Simulation summary

With r2SCAN+D3(BJ), we obtain for HfSn4S8Se2 (space group C2/m) a shortest Se–neighbor distance in the first coordination shell of 2.666 Å and a longest Se–neighbour distance in the first coordination sphere of 2.694 Å.